L12 ScGa3 | DFT (PBEsol) | unit cell volume 66.28 Å³ | number of atoms in the cell 4
Cs2MoOF5 in I4mm | PET-OMat-S (machine-learned potential) | conventional cell volume 412.3 Å³ | number of atoms in the cell 18
hcp In | RPBE | volume of the unit cell (2 atoms) 58.76 Å³ | volume per atom 29.38 Å³
tetragonal SrSnO3 in I4/mcm | rigid-ion Morse (force field) | cell volume (Z = 4) 267.6 Å³ | volume per atom 13.38 Å³
SbO2IF8 in P21/c | PET-MAD-S 1.6+D3(BJ) (machine-learned potential) | cell volume V 641.2 Å³ | number of formula units Z 4
TiGeO4 in Cmmm | r2SCAN+rVV10 | cell volume V 117.8 Å³ | number of formula units Z 2 | volume per atom 9.820 Å³
MnCu4In in F-43m | PET-OMat-S (machine-learned potential) | unit cell volume 338.9 Å³ | number of formula units Z 4
Pb5C3Ge2 in R3m | DFT-LDA | unit-cell volume (hexagonal axes) 678.8 Å³ | number of atoms in the cell 30 | volume per atom 22.63 Å³
olivine-type Mg2SiS4 | r2SCAN+rVV10 | cell volume 554.1 Å³ | number of atoms in the cell 28 | volume per atom 19.79 Å³
Co3Mn10N13 in R3m | r2SCAN meta-GGA | cell volume (hexagonal axes, 78 atoms) 724.6 Å³
Bi3ScS6 in P2_1/m | r2SCAN+rVV10 | unit cell volume 482.6 Å³ | number of formula units Z 2
Ta4Fe3CoSi4 in Pm | r2SCAN+rVV10 | conventional cell volume (12 atoms) 160.2 Å³
CsCl-type PdCu | HISS | volume of the conventional unit cell (Z = 1) 27.03 Å³ | volume per atom 13.51 Å³
Zr6VSb2 in P-62m | OFR2 | conventional cell volume 192.7 Å³ | number of atoms in the cell 9 | volume per atom 21.41 Å³
Sr2PdPtGe6 in Amm2 | DFT (PBEsol) | unit cell volume (Z = 2) 404.9 Å³
TiNbNi2 in Pm | r2SCAN meta-GGA | unit-cell volume 707.2 Å³ | number of formula units Z 13
Si3Te4 in R-3m | DFT-LDA | cell volume V (hexagonal axes) 519.2 Å³ | number of atoms in the cell 21
Ru7Al in Fm-3m | PET-MAD-S 1.6 (machine-learned potential) | unit cell volume 435.0 Å³ | number of formula units Z 4 | volume per atom 13.59 Å³
Na3Mg2F7 in I4/mmm | r2SCAN meta-GGA | conventional cell volume 290.6 Å³ | number of formula units Z 2
BaLaBi in I4/mmm | DFT (PBE) | cell volume (12 atoms) 484.8 Å³ | volume per atom 40.40 Å³
CsMgBiH6 in P3m1 | r2SCAN+D3(BJ) | conventional cell volume (Z = 1) 172.3 Å³
CaVSb2 in R3m | MACE-MPA-0 (machine-learned potential) (remark: doubtful: it relaxed to a cell whose proportions differ from the given one's by over 8%) | unit cell volume (hexagonal axes) 315.7 Å³ | number of atoms in the cell 12 | volume per atom 26.31 Å³
FePd4Ni4 in C2/m | EAM (force field) | volume of the unit cell 233.4 Å³ | number of atoms in the cell 18 | volume per atom 12.97 Å³
Nb4Co5Ni3 in Pm | r2SCAN meta-GGA | volume of the conventional unit cell (Z = 1) 149.8 Å³
Cu in Fm-3m | DFT (PBE) | unit cell volume (4 atoms) 47.39 Å³
CsCuSnBr6 in P1 | r2SCAN+rVV10 | conventional cell volume 285.2 Å³ | number of atoms in the cell 9
Si4N5 in C2/m | DFT (PBEsol) | unit cell volume 1660 Å³ | number of atoms in the cell 144
C10H6Cl2N2S2 in P-1 | rVV10 | unit cell volume (44 atoms) 540.4 Å³
MgCu2SnTe4 in I-42m | PET-OMAD-S (machine-learned potential) | unit cell volume 471.0 Å³ | number of atoms in the cell 16
3C-SiC in F-43m | DFT-LDA | cell volume 81.13 Å³ | number of formula units Z 4 | volume per atom 10.14 Å³
AsO in P-1 | rVV10 | unit-cell volume 63.78 Å³ | number of formula units Z 2
calcite LuBO3 in R-3c | DFT-LDA | volume of the conventional unit cell (hexagonal axes) 326.0 Å³ | number of formula units Z 6